When Li1 Sm1 Sn2 (Cmcm) is calculated with DFT (r2SCAN), the average volume per atom is 24 Å³ per atom.

We ran DFT (r2SCAN) on Ru4 Sc3 Th1 (R-3m) and found that its spectral reflectance R(λ) at 450 nm is 46 %, its spectral reflectance R(λ) at 550 nm is 47 %, its spectral reflectance R(λ) at 633 nm is 51 % and its spectral reflectance R(λ) at 650 nm is 51 %.

We ran r²SCAN+rVV10 on Ce1 Ge1 Na2 Se4 (P2/m) and found that its energy above the convex hull is 81 meV per atom, its atomisation energy per atom is 3.96 eV atom⁻¹ and its ρ is 4.77 g/cm3.

When Ag3 S2 Se2 Sn1 (C2) is calculated with r²SCAN+rVV10, the DOS at the Fermi level is 0.70 per eV per atom.

When Ag1 Ba2 In4 Zn3 (P-4m2) is calculated with DFT (r2SCAN), the EFG tensor eigenvalue Vzz for Ba is 2.77 ×10²¹ V/m², the quadrupole asymmetry parameter for barium is 0.29, the Ba quadrupolar coupling constant CQ (absolute value) is 15.8 MHz, the max. NQR freq. (Ba) is 8.02 MHz, the EFG tensor eigenvalue Vzz for Ag is 0.97 ×10²¹ V/m² and the quadrupole asymmetry parameter for silver is 0.00.

We ran DFT (r2SCAN) on sodium lutetium sulfide (R-3m) (300 K) and found that its lattice thermal conductivity κL in the a direction is 5.7 W/mK, its κ_lat (b axis) is 5.7 W/mK and its lattice thermal conductivity along the c axis is 2.4 W/mK.

We ran r²SCAN+rVV10 on Ba3 Ge1 S5 (I4/mcm) and found that its elastic constant C11 is 67.2 GPa, its elastic constant C12 is 24.4 GPa, its elastic constant C13 is 36.0 GPa, its elastic constant C33 is 75.8 GPa, its elastic constant C44 is 37.6 GPa and its elastic constant C66 is 25.9 GPa.

When C2 Cr3 Ge2 Ti1 (P3m1) is calculated with DFT (r2SCAN), the net spin moment is 0.2 μB per atom.